Computed values

Within r2SCAN, Ca2GeSi2 in C2/m is found to have a unit-cell volume (Z = 4) of 453.0 Å³.

Within PET-MAD-S 1.6 (machine-learned potential), K4PtPdF12 in R-3m is found to have a unit cell volume (hexagonal axes) of 829.7 Å³ and a number of atoms in the cell of 54.

Within HSE06, cubanite (CuFe2S3) in Pnma is found to have a volume of the conventional unit cell of 463.4 Å³ and a number of formula units Z of 4.

Within r2SCAN, NaCuS2 in Pnnm is found to have a volume of the conventional unit cell (Z = 2) of 157.5 Å³.

Cu2Te2S in C2/m was studied in HISS+SOC, where its unit cell volume equals 459.0 Å³ and its number of atoms in the cell equals 20.

fcc Ti was studied in rSCAN, where its unit cell volume (4 atoms) equals 68.67 Å³.

InBiS2 in P-6m2 was studied in PBE, where its cell volume (4 atoms) equals 121.8 Å³.

Within LDA, Sc2PtGa3 in P3m1 is found to have a unit cell volume of 101.5 Å³ and a number of atoms in the cell of 6.

Within PBE+D3(BJ), In3B5N8 in P3m1 is found to have a unit cell volume of 182.2 Å³ and a number of atoms in the cell of 16.

Within optB86b-vdW, Pb4SSe2Te in Pmm2 is found to have a unit-cell volume (8 atoms) of 239.0 Å³.

bcc W was studied in rSCAN, where its conventional cell volume equals 31.42 Å³ and its number of atoms in the cell equals 2.

Ga4Te2SeS in P3m1 was studied in SevenNet-l3i5+D3(BJ) (machine-learned potential), where its cell volume V equals 216.4 Å³ and its number of atoms in the cell equals 8.